Crystal; Symmetry; Functional; Formation enthalpy [eV per atom]
VTiSi₂C₄; Pm, no. 6; AM05; 0.0
ScYLa₂O₆; P1, no. 1; GGA-PBEsol; -3.5